Crystal & Symmetry & Theory & Lowest ω_opt(Γ) (< 0 if imaginary) [cm^-1] \\
\hline
TiNbCu2 & P-6m2 & SevenNet-0 (machine-learned potential) & 68.02 \\